Computed values

At the HSE06 level, MgCdPbZnSe4 (I-4) shows a highest Γ-point phonon frequency of the simulation cell of 260.9 cm-1 and an energy relative to the composition-weighted average of Mg2PbZnSe4 and Cd2PbZnSe4 in their I-42m forms of 0.199 meV per atom.
At the PBEsol level, CuNiSn (P42/mmc) shows a lowest Γ-point phonon frequency excluding acoustic modes (imaginary reported as negative) of 45.62 cm-1.
According to r2SCAN, Al2BP3 (I-4m2) has a C33 of 207.9 GPa, a C44 of 77.92 GPa, a Poisson's ratio (Voigt–Reuss–Hill average) of 0.242, a Vickers hardness (empirical model) of 10.03 GPa, an aggregate compressional wave velocity VP of 8.812 km s⁻¹ and a transverse elastic wave velocity in the polycrystal of 5.141 km s⁻¹.
At the r²SCAN+rVV10 level, face-centered cubic Rh(100) on cubic ZnTe(100) (remark: this method failed a lab check: work of separation) shows a work of separation W_sep of 2.74 J m⁻².
According to r2SCAN, the La-Tl compound La5Tl3 (I4/mcm) has a log-log slope of magnetic moment versus volume of 2.54 and a hydrostatic bulk modulus of 41.1 GPa.
According to r2SCAN, Sr2Cu3O5 (strontium copper oxide) (Cmmm) (ε_[100] = -0.8%, uniaxial) has an electronic density of states near the Fermi level (within about 0.2 eV) of 0.308 states/eV per atom, an E(ε) − E(0) of 0.534 meV per atom and a uniaxial stress (tension positive) of -1.551 GPa.
At the r²SCAN+rVV10 level, C14H10FNO2 (P-1) shows a valence-band separation Ev1 − Ev2 of 0.11 eV.
At the r²SCAN+rVV10 level, Pt(111) on HfGeO4(001) (scheelite structure) (remark: this method failed a lab check: a work of adhesion's change between two substrates) shows a work of separation W_sep of 1.14 J m⁻², a work of adhesion (lesser of the work of separation and twice the metal surface energy) of 1.14 J m⁻² and a contact angle of 117 degrees.